* AgInTeSe (space group Cc, no. 9), (111̄) surface plane, terminated by Ag over Se, from the bulk band edges: hybrid DFT (HSE06) conduction band minimum below the vacuum level 4.82 eV
* In3SbS6 (space group P21/m): r²SCAN + SOC undoped Seebeck coefficient at 900 K -614 μV K⁻¹
* UP₂S₇ (space group Fddd, no. 70): r²SCAN+rVV10 mean atoms-in-molecules (AIM) basin volume for U 18.9 Å3, mean atoms-in-molecules (AIM) basin volume for P 10.0 Å3, mean atoms-in-molecules (AIM) basin volume for S 28.5 Å3
* high-temperature cubic RbClO₄: DFT (r2SCAN) E_above_hull 53 meV/atom, cohesion energy 2.94 eV atom⁻¹, D_calc 2.78 g/cm3 [lab value: RbClO4 (orthorhombic, Pnma): density 3.014 g/cm³ (single crystal)]
* MnTiN2 (space group I41/amd): DFT (r2SCAN) incompressibility 219 GPa
* PtSbS (space group P2₁3, no. 198): DFT (r2SCAN) α_V/3 at 300 K 8.8 ppm/K, average linear thermal expansion coefficient between 300 and 1000 K 9.3 ppm/K, fully quasi-harmonic thermal expansion coefficient at 300 K 9.3 ppm/K, electronic thermal expansion coefficient α_el 0.1 ppm/K, Grüneisen parameter γ at 300 K 1.48, isochoric temperature derivative of pressure at 300 K 2.9 MPa/K
* D019 Fe3Sn (space group P63/mmc), at 300 K: DFT (r2SCAN) median phonon MFP for thermal transport 11 nm, median group velocity of heat-carrying phonons 2.4 km/s, median relaxation time of heat-carrying phonons 4.0 ps
* HgMnGeS₃ (space group Cmcm, no. 63): DFT (r2SCAN) distance between the nearest manganese and sulfur atoms 2.36 Å, distance between the nearest germanium and sulfur atoms 2.38 Å, distance between the nearest mercury and germanium atoms 2.85 Å